monoclinic B2KO6V [Cm, monoclinic] by r²SCAN -> calculated density 2.67 g/cm^3, cohesive energy E_c 6.02 eV per atom